Within PET-OMat-S (machine-learned potential), BaAu₂Sn₂ in P2₁/m, no. 11 is found to have a volume of the unit cell of 271.9 Å³ and a number of atoms in the cell of 10.
Within LDA, CaTi₂O₅ in Cmcm, no. 63 is found to have a volume of the unit cell of 454.8 Å³ and a number of formula units Z of 4.